* In4Bi2S9 (P21/m), In 3d5/2 photoelectron line: HSE06 binding energy with respect to the top of the valence band 440.76 eV
* tetragonal YNbO4 (I41/a), O 1s core level: HSE06 binding energy with respect to the top of the valence band 526.42 eV
* Aurivillius-phase strontium bismuth tantalum oxide (Cmc21), Sr 3d photoelectron line, reference: strontium, in space group 225: r2SCAN binding energy with respect to the top of the valence band 130.92 eV, core-level ΔE_b -3.28 eV, initial-state contribution to the core-level shift -4.86 eV, final-state contribution to the CLS 1.58 eV
* TmRbO2 (R-3m), O 1s photoelectron line, reference: IrO2, in space group 136: r2SCAN binding energy with respect to the top of the valence band 527.45 eV, core-level ΔE_b -2.55 eV, initial-state contribution to the core-level shift -4.26 eV, final-state contribution to the CLS 1.71 eV
* Sr6GaN5 (P63/mcm), Sr 3d core level, reference: strontium, in space group 225: r2SCAN binding energy with respect to the top of the valence band 132.08 eV, core-level ΔE_b -2.12 eV, initial-state contribution to the core-level shift -3.07 eV, final-state contribution to the CLS 0.95 eV
* SiO2 (Cc), Si 2p3/2 core level: HSE06 binding energy with respect to the top of the valence band 99.06 eV
* MoW3Se8 (P-6m2), Mo 3d photoelectron line, reference: molybdenum, in space group 229: r2SCAN binding energy with respect to the top of the valence band 228.32 eV, core-level ΔE_b 0.42 eV, initial-state contribution to the core-level shift 0.29 eV, final-state contribution to the CLS 0.13 eV
* NiMg3O4 (Pm-3m), Ni 2p3/2 photoelectron line: HSE06 binding energy with respect to the top of the valence band 850.92 eV
* patronite vanadium tetrasulphide, S 2p photoelectron line, reference: 2H-TaS2, in space group 194: r2SCAN binding energy with respect to the top of the valence band 162.33 eV, core-level ΔE_b 1.52 eV, initial-state contribution to the core-level shift 1.03 eV, final-state contribution to the CLS 0.49 eV
* M-type lutetium orthotantalate, Ta 4f photoelectron line, reference: tantalum, in space group 229: r2SCAN binding energy with respect to the top of the valence band 23.42 eV, core-level ΔE_b 1.82 eV, initial-state contribution to the core-level shift -0.14 eV, final-state contribution to the CLS 1.96 eV
* kusachiite (bismuth cuprate), Bi 4f photoelectron line, reference: bismuth, in space group 166: r2SCAN binding energy with respect to the top of the valence band 157.76 eV, core-level ΔE_b 0.76 eV, initial-state contribution to the core-level shift -0.32 eV, final-state contribution to the CLS 1.08 eV
* wurtzite beryllium monoxide (P63mc), Be 1s photoelectron line, reference: beryllium, in space group 194: r2SCAN binding energy with respect to the top of the valence band 110.34 eV, core-level ΔE_b -1.46 eV, initial-state contribution to the core-level shift -4.20 eV, final-state contribution to the CLS 2.74 eV
* CaV2O6 (calcium metavanadate) (C2/m), Ca 2p photoelectron line, reference: calcium, in space group 225: r2SCAN binding energy with respect to the top of the valence band 343.83 eV, core-level ΔE_b -2.37 eV, initial-state contribution to the core-level shift -5.22 eV, final-state contribution to the CLS 2.85 eV
* ZnO (zinc monoxide) (F-43m), O 1s photoelectron line, reference: IrO2, in space group 136: r2SCAN binding energy with respect to the top of the valence band 529.02 eV, core-level ΔE_b -0.98 eV, initial-state contribution to the core-level shift -2.42 eV, final-state contribution to the CLS 1.44 eV
* SnGe3O8 (Immm), Ge 3d photoelectron line, reference: germanium, in space group 227: r2SCAN binding energy with respect to the top of the valence band 29.57 eV, core-level ΔE_b 0.21 eV, initial-state contribution to the core-level shift -0.72 eV, final-state contribution to the CLS 0.93 eV
* ZnMgSe2 (I-42d), Mg 2p3/2 photoelectron line: HSE06 binding energy with respect to the top of the valence band 48.97 eV